Y6As2P3Te in C2/m
functional: r2SCAN
elastic constant C11: 188 GPa
elastic constant C12: 29.5 GPa
elastic constant C13: 33.3 GPa
elastic constant C22: 158 GPa
elastic constant C23: 64.2 GPa
elastic constant C33: 153 GPa